Computed values

Q: What does DFT-PBEsol give for MgCN2 (space group C2/m) (remark: doubtful: it relaxed to a cell whose proportions differ from the given one's by over 8%)?
A: The unit cell volume is 86.85 Å³, the number of atoms in the cell is 8 and the volume per atom is 10.86 Å³.

Q: What does r2SCAN+U give for NaFe2F6 (space group C2)?
A: The unit cell volume (Z = 2) is 216.7 Å³.

Task: estimate the r2SCAN+U result for BaFe4InO7 (space group P21).
Answer: unit cell volume 348.9 Å³ and number of atoms in the cell 26

Task: estimate the DFT-PBEsol result for Hf3Cu2AgS8 (space group R-3m).
Answer: unit cell volume (hexagonal axes) 815.5 Å³, number of formula units Z 3 and volume per atom 19.42 Å³